Calculated properties

InTaSe4 (space group No. 187); r2SCAN+D3(BJ); unit cell volume: 142.2 Å³; number of atoms in the cell: 6
Ti3CoNi2 (space group No. 164); r²SCAN; unit-cell volume (12 atoms): 161.3 Å³; volume per atom: 13.44 Å³
TaW2Nb (space group No. 216); GGA-PBEsol; unit-cell volume: 263.3 Å³; number of formula units Z: 4; volume per atom: 16.46 Å³
RuCo2Ni2 (space group R-3m); HISS (remark: doubtful); unit cell volume (hexagonal axes): 192.1 Å³; number of formula units Z: 3